Calculated properties

At the DFT (r2SCAN) level, YTa6C3S6 in C2/m shows a states at Fermi level with spin-orbit coupling of 0.23 per eV per atom and a cohesive energy with spin-orbit coupling of 6.82 eV/atom.
At the r²SCAN+rVV10 level, InTeS2 in R-3m, #166 shows a states at Fermi level with spin-orbit coupling of 0.35 per eV per atom.